DFT results

* ordered AgInSe0.5S1.5 (space group C2, #5), antisite silver on the indium sublattice (AgIn), at the chemical potential limit most favorable to the defect: r2SCAN+rVV10 with HSE06 band edges (remark: further charges may be stable) defect formation energy E^f for a mid-gap Fermi level 1.32 eV
* ZnTi(BO3)2 (space group P21/c, #14), fluorine substituting for oxygen (FO), at (0.06, 0.67, 0.9), Wyckoff 4e, for the growth condition that minimizes the defect's E_f: r2SCAN with HSE06 band edges (remark: further charges may be stable) defect formation energy E^f for a mid-gap Fermi level -0.64 eV
* Cu2CdGeSe3S (space group Cm, #8), hydrogen in an interstitial position (H_{i}), at the chemical potential limit most favorable to the defect: r2SCAN with HSE06 band edges (remark: further charges may be stable) defect formation energy E^f for a mid-gap Fermi level 1.48 eV
* ordered Al2CSe0.5S0.5 (space group I-4, #82), hydrogen in an interstitial position (H_{i}), at the chemical potential limit most favorable to the defect: r2SCAN with HSE06 band edges defect formation energy E^f for a mid-gap Fermi level 0.89 eV
* β-MgSO4, aluminum substituting for magnesium (AlMg), at the chemical potential limit most favorable to the defect: r2SCAN with HSE06 band edges (remark: further charges may be stable) defect formation energy E^f for a mid-gap Fermi level 1.69 eV
* BaMg5As4 (space group P-3m1), interstitial As, in the growth that favours it most: r2SCAN with HSE06 band edges (remark: further charges may be stable) defect formation energy E^f for a mid-gap Fermi level 1.65 eV
* Mg3Al2Si3O12 (space group Ia-3d, #230), aluminum-site vacancy (VAl), at the chemical potential limit most favorable to the defect: r2SCAN with HSE06 band edges defect formation energy E^f for a mid-gap Fermi level 2.49 eV
* Ta4Co5As5 (space group I-4), Si on As's site, site 8g at 0.09 0.21 0.75, in the growth that favours it most: r2SCAN with HSE06 band edges (remark: further charges may be stable) defect formation energy E^f for a mid-gap Fermi level 0.87 eV
* Tb2SiCl2 (space group P-3m1), Zr on Tb's site, in the growth that favours it most: r2SCAN+rVV10 with HSE06 band edges defect formation energy E^f for a mid-gap Fermi level 1.02 eV
* RbTi2Br9 (space group P2/c), O on Br's site, site 2f at 0.5 0.46 0.25, in equilibrium with the phases into which the crystal would decompose: r2SCAN+rVV10 with HSE06 band edges defect formation energy E^f for a mid-gap Fermi level 1.61 eV
* MgAs2 (space group I4122, #98), tin substituting for arsenic (SnAs), at the chemical potential limit most favorable to the defect: r2SCAN with HSE06 band edges defect formation energy E^f for a mid-gap Fermi level 1.64 eV
* Sr2LaGaO5 (space group Fmmm, #69), gallium-site vacancy (VGa), at the chemical potential limit most favorable to the defect: r2SCAN with HSE06 band edges (remark: further charges may be stable) defect formation energy E^f for a mid-gap Fermi level -0.05 eV
* ZnSiAsP (space group Cc, #9), oxygen substituting for phosphorus (OP), at the chemical potential limit most favorable to the defect: r2SCAN with HSE06 band edges defect formation energy E^f for a mid-gap Fermi level 2.25 eV
* TbErAg2Se4 (space group Cmm2, #35), selenium-site vacancy (VSe), at (0, 0.3, 0.28), Wyckoff 4e, for the growth condition that minimizes the defect's E_f: r2SCAN with HSE06 band edges (remark: further charges may be stable) defect formation energy E^f for a mid-gap Fermi level 2.68 eV
* FeSi-type RuSi (space group P213, #198), antimony substituting for silicon (SbSi), at the chemical potential limit most favorable to the defect: r2SCAN with HSE06 band edges (remark: further charges may be stable) defect formation energy E^f for a mid-gap Fermi level 1.50 eV
* wurtzite AlSb, antisite aluminum on the antimony sublattice (AlSb), at the chemical potential limit most favorable to the defect: r2SCAN+rVV10 with HSE06 band edges (remark: further charges may be stable) defect formation energy E^f for a mid-gap Fermi level 2.00 eV